Y2Rh3Au (R-3m)
functional: r2SCAN
electrons per atom (filled shells, Y 4d): 2.0
band centre from the Fermi level (filled shells, Y 4d): -2.62 eV
electrons per atom (filled shells, Rh 4d): 8.4
band centre from the Fermi level (filled shells, Rh 4d): -2.43 eV
electrons per atom (filled shells, Au 5d): 9.5
band centre from the Fermi level (filled shells, Au 5d): -5.54 eV

La4CoIn (C2/m, No. 12)
functional: r2SCAN
unscreened plasma energy of free electrons: 1.87 eV
least unscreened plasma energy over polarisations: 1.69 eV
lowest plasmon: 10.66 eV
plasmonic quality −ε1/ε2 at 633 nm: 0.17
sunlight absorbed by an opaque piece: 39 %
daylight through a 10 nm film: 22 %